Calculated properties

## cubic Cd4As2I3 (Pa-3, No. 205)
LAK results
volume of the conventional unit cell (Z = 8): 2430 Å³

## trigonal BaRuFeSe6 (P312, No. 149)
DFT-PBEsol results
unit cell volume (9 atoms): 222.2 Å³
volume per atom: 24.69 Å³

## hexagonal LaNiAs (P63/mmc, No. 194)
DFT-PBE results
cell volume V: 248.0 Å³
number of atoms in the cell: 12

## orthorhombic ZrS2 (Pnnm, No. 58)
HSEsol results
unit-cell volume (Z = 2): 131.7 Å³

## triclinic Pt4Co3NiGa4 (P-1, No. 2)
DFT-PBEsol results
unit-cell volume (Z = 1): 157.1 Å³

## hexagonal Mn3Ni3AsP2 (P-6, No. 174)
PET-OMat-S (machine-learned potential) results
volume of the unit cell: 107.1 Å³
number of atoms in the cell: 9

## CF5NS2 (P-1)
r2SCAN+D3(BJ) results
unit cell volume: 257.0 Å³
number of formula units Z: 2

## orthorhombic TaW4N5 (Amm2, No. 38)
MACE-MPA-0 (machine-learned potential) results
unit cell volume: 200.3 Å³
number of formula units Z: 2
volume per atom: 10.02 Å³

## orthorhombic Ag2RhAu (Cmmm, No. 65)
PET-OMat-S (machine-learned potential) results
unit cell volume (Z = 2): 134.8 Å³

## rhombohedral GeScSbTe4 (R3m, No. 160)
DFT (LDA) results
volume of the unit cell (hexagonal axes): 598.5 Å³
number of atoms in the cell: 21
volume per atom: 28.50 Å³

## orthorhombic CaCu2C2 (Fddd, No. 70)
DFT-PBEsol results
conventional cell volume: 485.7 Å³
number of atoms in the cell: 40

## hexagonal LaAl3C3 (P63/mmc, No. 194)
PET-MAD-S 1.6 (machine-learned potential) results
volume of the conventional unit cell (Z = 2): 188.1 Å³
volume per atom: 13.44 Å³